First-principles data

Task: estimate the PBEsol result for WCr5 (space group #65) (remark: doubtful: it relaxed to a cell whose proportions differ from the given one's by over 8%).
Answer: magnetic moment 0.18 μB per formula unit

Task: estimate the r²SCAN result for K2ThTe3 (space group #12).
Answer: net magnetic moment 0.00 μB/formula unit

Q: What does r²SCAN give for Sc2Ni2Sn (space group #127)?
A: The net magnetic moment is 0.00 μB per formula unit.

Task: estimate the r²SCAN result for ZrReTc (space group #74).
Answer: magnetic moment per formula unit 0.00 μB

Q: What does r²SCAN give for RuIrGaGe2 (space group #116)?
A: The net magnetic moment is 0.00 μB per formula unit.

Q: What does r²SCAN give for LiInBr2 (space group I-42d)?
A: The net magnetic moment is 0.00 μB/formula unit.

Task: estimate the HSEsol result for LiAl3SnSb2 (space group #44).
Answer: magnetic moment 0.00 μB per formula unit

Task: estimate the HSEsol result for Fe5NiGa2 (space group I4/mmm) (remark: doubtful: the cell isn't fully relaxed; another spin order may be lower).
Answer: magnetic moment 14.74 μB/formula unit

Q: What does PBEsol give for Ru3Al (space group #225) (remark: another spin order may be lower)?
A: The magnetic moment is 1.26 μB/formula unit.

Task: estimate the optB88-vdW result for TlAcTe2 (space group #166).
Answer: total spin moment 0.00 μB/formula unit

Task: estimate the r2SCANh result for Mg24CdZn7S32 (space group P-43m).
Answer: magnetic moment per formula unit 0.00 μB

Q: What does r2SCAN+U give for Np2AmO6 (space group P-3m1)?
A: The magnetic moment is 11.00 μB/formula unit.